Calculated properties

MgTi(BO<sub>3</sub>)<sub>2</sub> in R-3, #148 by r2SCAN meta-GGA -> density 3.46 g/cm³, energy above competing phases 15 meV/atom, cohesive energy 6.50 eV/atom
hexagonal BaAl<sub>2</sub>O<sub>4</sub> in P6<sub>3</sub>, #173 by r2SCAN meta-GGA -> gap slope with pressure 47.0 meV/GPa, computed gap slope with log volume -4.32 eV, computed least direct gap slope with log volume -4.65 eV, hydrostatic bulk modulus 92.0 GPa
Zr<sub>2</sub>CuGa<sub>3</sub> in Cm, #8 by r2SCAN meta-GGA -> density 7.49 g/cm³, energy above competing phases -7 meV/atom, cohesive energy 4.56 eV/atom, states at Fermi level 0.33 per eV per atom
MgAuIn in F-43m, (110) surface, 4.5 Å film by DFT-LDA (remark: doubtful: it includes the strain energy of another functional's geometry) -> surface energy 1.0 J/m²
Sr<sub>2</sub>Ag<sub>3</sub>Au<sub>2</sub> in C2/m, #12 by r2SCAN meta-GGA -> plasma frequency 4.74 eV, rms Fermi velocity 8.11 ×10⁵ m/s, resistivity times mean free path 18.4 ×10⁻¹⁶ Ω m², lowest plasma frequency 3.68 eV, highest plasma frequency 5.35 eV, resistivity times mean free path along best axis 15.2 ×10⁻¹⁶ Ω m²
MgZrSb in I4/mmm, #139, 121Sb nuclear gamma resonance (NGR) spectrum by r2SCAN meta-GGA -> isomer shift against InSb (Sb) 1.53 mm/s, quadrupole coupling (Sb) 3.97 mm/s, field gradient Vzz (Sb) -9.05 ×10²¹ V/m², field gradient's asymmetry (Sb) 0.00
InAl4P4Sb in R3m by DFT (PBEsol) -> formation energy -0.4 eV per atom
Fe2Ru4GaAl in P4/mmm by r2SCAN meta-GGA -> resistivity times mean free path along worst axis 14.2 ×10⁻¹⁶ Ω m²